formula; space group; functional; remark; result
orthorhombic InAlN2; Pmn2_1; PET-OMAD-S (machine-learned potential); -; conventional cell volume (8 atoms) 102.0 Å³
rhombohedral BAl5N6; R32; LDA; -; "cell volume V (hexagonal axes) 335.1 Å³; number of formula units Z 3"
cubic AlSb; F-43m; PET-OMAD-S+D3(BJ) (machine-learned potential); -; "unit cell volume 225.6 Å³; number of formula units Z 4"
tetragonal Ag8Mg16Al7AsTe32; I-42m; HSEsol; -; "conventional cell volume 4047 Å³; number of formula units Z 2"
triclinic CaTiSiGeO7; P1; HSE; -; "cell volume V (11 atoms) 131.3 Å³; volume per atom 11.94 Å³"
tetragonal LiCuAg2Cl4; I-42m; SOGGA; -; "cell volume 350.1 Å³; number of atoms in the cell 16"
BiTaP2Cl2; P-6m2; LDA; -; unit-cell volume (Z = 1) 117.8 Å³
orthorhombic KRbCrH5; Pmmm; r2SCAN+rVV10; not the ground state; unit cell volume (Z = 1) 133.3 Å³